DFT results

Crystal, Symmetry, Functional, Result
AgHgS, C2/m, r2SCAN+rVV10, average Bader charge of Ag 0.32 e; average Bader charge of Hg 0.33 e; average Bader charge of S -0.64 e
C16H18N4O4, No. 2, r2SCAN+rVV10, average Bader charge of C 0.39 e; average Bader charge of H 0.13 e; average Bader charge of O -1.25 e; average Bader charge of N -0.92 e
C12H8FeN10, No. 12, r2SCAN+rVV10, average Bader charge of Fe 1.42 e; average Bader charge of C 0.75 e; average Bader charge of N -1.13 e; average Bader charge of H 0.12 e
As2K2Na2Zn, No. 166, r2SCAN+rVV10, average Bader charge of K 0.74 e; average Bader charge of Na 0.81 e; average Bader charge of Zn 0.02 e; average Bader charge of As -1.56 e
Fe2Si2Sr, No. 70, r2SCAN, average Bader charge of Sr 1.39 e; average Bader charge of Fe -0.29 e; average Bader charge of Si -0.41 e
Ni2SnGe, Pbcm, r2SCAN, average Bader charge of Ni -0.30 e; average Bader charge of Sn 0.47 e; average Bader charge of Ge 0.12 e
DyHoO2Te, No. 11, r2SCAN, average Bader charge of Dy 2.08 e; average Bader charge of Ho 2.08 e; average Bader charge of O -1.41 e; average Bader charge of Te -1.33 e
ordered Hf0.8Zr0.2Ru, No. 123, r2SCAN, average Bader charge of Hf 1.58 e; average Bader charge of Zr 1.56 e; average Bader charge of Ru -1.58 e
AlSiSr, No. 194, r2SCAN, average Bader charge of Sr 1.33 e; average Bader charge of Al 1.14 e; average Bader charge of Si -2.47 e
FrRb3Na2Bi2, P3m1, r2SCAN+rVV10, average Bader charge of Fr 0.56 e; average Bader charge of Rb 0.67 e; average Bader charge of Na 0.74 e; average Bader charge of Bi -2.03 e
In2MgSr4, No. 166, r2SCAN, average Bader charge of Sr 1.22 e; average Bader charge of Mg -0.25 e; average Bader charge of In -2.31 e
Ag5Ca6Pd, No. 65, r2SCAN, average Bader charge of Ca 1.34 e; average Bader charge of Pd -1.64 e; average Bader charge of Ag -1.27 e
Sr2CmSbO6, No. 14, r2SCAN, average Bader charge of Sr 1.62 e; ⟨q_Bader⟩(Cm) 2.08 e; average Bader charge of Sb 3.03 e; average Bader charge of O -1.39 e
C3InY3, No. 51, r2SCAN, average Bader charge of Y 1.74 e; average Bader charge of In -0.82 e; average Bader charge of C -1.47 e
Li2O15P2U3, No. 141, r2SCAN, average Bader charge of Li 0.91 e; average Bader charge of U 3.11 e; average Bader charge of P 3.88 e; average Bader charge of O -1.26 e
PdPtRhW, No. 99, r2SCAN, average Bader charge of W 0.97 e; average Bader charge of Rh -0.37 e; average Bader charge of Pd -0.07 e; average Bader charge of Pt -0.53 e
F8K2P, No. 12, r2SCAN, average Bader charge of K 0.92 e; average Bader charge of P 4.00 e; average Bader charge of F -0.73 e
AuCa2GeSi2, No. 69, r2SCAN, average Bader charge of Ca 1.43 e; average Bader charge of Au -1.41 e; average Bader charge of Ge -0.85 e; average Bader charge of Si -0.30 e
Ac4F2O2Se3, No. 164, r2SCAN, average Bader charge of Ac 2.19 e; average Bader charge of O -1.47 e; average Bader charge of Se -1.37 e; average Bader charge of F -0.86 e
CuNbNi, No. 187, r2SCAN, average Bader charge of Nb 0.99 e; average Bader charge of Ni -0.57 e; average Bader charge of Cu -0.41 e
C22H18F4I2N2S2, No. 2, r2SCAN+rVV10, average Bader charge of C 0.10 e; average Bader charge of H 0.14 e; average Bader charge of N -1.29 e; average Bader charge of S -0.01 e; average Bader charge of I 0.24 e; average Bader charge of F -0.69 e
Ca6Ge2Sn, No. 71, r2SCAN, average Bader charge of Ca 1.25 e; average Bader charge of Sn -2.42 e; average Bader charge of Ge -2.15 e
Ni4Sn4Sr3, No. 71, r2SCAN, average Bader charge of Sr 1.39 e; average Bader charge of Ni -0.56 e; average Bader charge of Sn -0.48 e
Al9Ir3La2, No. 63, r2SCAN, average Bader charge of La 1.27 e; average Bader charge of Ir -4.72 e; average Bader charge of Al 1.29 e